Computed values

AlAsO4 (space group I-4) / HSE06 / total magnetic moment 0.00 μB/formula unit